Computed values

Crystal; Space group; Functional; Result
GaZn2Ni3; P-3m1; r2SCAN; "electron occupation of the 4p subshell per gallium atom 3.0; E_F-referenced center of mass of the occupied Ga 4p partial DOS -4.32 eV"
Y13La3; Amm2; r2SCAN; "electron occupation of the 5d subshell per lanthanum atom 2.5; E_F-referenced center of mass of the occupied La 5d partial DOS -1.06 eV; electron occupation of the 4f subshell per lanthanum atom 0.1; E_F-referenced center of mass of the occupied La 4f partial DOS -0.59 eV; electron occupation of the 4d subshell per yttrium atom 2.0; E_F-referenced center of mass of the occupied Y 4d partial DOS -0.91 eV"
AuAgCa2; Amm2; r2SCAN; "electron occupation of the 4d subshell per silver atom 9.9; E_F-referenced center of mass of the occupied Ag 4d partial DOS -5.24 eV; electron occupation of the 5d subshell per gold atom 9.9; E_F-referenced center of mass of the occupied Au 5d partial DOS -4.73 eV"
Ba8PdAu3; R-3m; r²SCAN+rVV10; "electron occupation of the 5p subshell per barium atom 6.0; E_F-referenced center of mass of the occupied Ba 5p partial DOS -14.47 eV; electron occupation of the 4d subshell per palladium atom 9.7; E_F-referenced center of mass of the occupied Pd 4d partial DOS -3.05 eV; electron occupation of the 5d subshell per gold atom 9.8; E_F-referenced center of mass of the occupied Au 5d partial DOS -4.95 eV"
Au3CuPt; C2/c; r2SCAN; "electron occupation of the 5d subshell per platinum atom 9.2; E_F-referenced center of mass of the occupied Pt 5d partial DOS -2.61 eV; electron occupation of the 3d subshell per copper atom 9.8; E_F-referenced center of mass of the occupied Cu 3d partial DOS -2.26 eV; electron occupation of the 5d subshell per gold atom 9.7; E_F-referenced center of mass of the occupied Au 5d partial DOS -4.45 eV"
ZnPtYLa; Amm2; r2SCAN; "electron occupation of the 5d subshell per platinum atom 9.0; E_F-referenced center of mass of the occupied Pt 5d partial DOS -3.40 eV; electron occupation of the 3d subshell per zinc atom 9.9; E_F-referenced center of mass of the occupied Zn 3d partial DOS -7.41 eV"
ZnFeO4B; Pmc2_1; r²SCAN+U; "electron occupation of the 2p subshell per oxygen atom 5.1; barycentre of the filled part of the O 2p band referenced to the valence band edge E_v -3.49 eV"
In2Ni8P; P4/mmm; r2SCAN; "electron occupation of the 3p subshell per phosphorus atom 3.8; E_F-referenced center of mass of the occupied P 3p partial DOS -5.57 eV"
Na8As2Po; Immm; r²SCAN+rVV10; "electron occupation of the 4s subshell per arsenic atom 1.8; barycentre of the filled part of the As 4s band referenced to the valence band edge E_v -9.07 eV; electron occupation of the 4p subshell per arsenic atom 4.8; barycentre of the filled part of the As 4p band referenced to the valence band edge E_v -0.90 eV; electron occupation of the 6p subshell per polonium atom 5.2; barycentre of the filled part of the Po 6p band referenced to the valence band edge E_v -2.41 eV"
Al2RbBr8; C2/m; r²SCAN+rVV10; "electron occupation of the 4p subshell per rubidium atom 6.0; E_F-referenced center of mass of the occupied Rb 4p partial DOS -9.50 eV; electron occupation of the 3p subshell per aluminum atom 1.6; electron occupation of the 4p subshell per bromine atom 5.4; E_F-referenced center of mass of the occupied Br 4p partial DOS -1.61 eV"
CsNiPuS3; Cmcm; r²SCAN+rVV10; "electron occupation of the 5p subshell per cesium atom 6.0; barycentre of the filled part of the Cs 5p band referenced to the valence band edge E_v -8.71 eV; electron occupation of the 3d subshell per nickel atom 8.6; barycentre of the filled part of the Ni 3d band referenced to the valence band edge E_v -2.08 eV; electron occupation of the 6d subshell per plutonium atom 2.5; electron occupation of the 5f subshell per plutonium atom 5.2"
PtZrBa; P4/nmm; r2SCAN; "electron occupation of the 5p subshell per barium atom 6.0; E_F-referenced center of mass of the occupied Ba 5p partial DOS -14.05 eV; electron occupation of the 4d subshell per zirconium atom 3.2; E_F-referenced center of mass of the occupied Zr 4d partial DOS -2.19 eV; electron occupation of the 5d subshell per platinum atom 9.0; E_F-referenced center of mass of the occupied Pt 5d partial DOS -3.83 eV"